Calculated properties

PBEsol predicts that BiKSSe (space group P2/m) has a total energy minus that of the R3m configuration in which 33% of pairs are unlike of 8.359 meV/atom.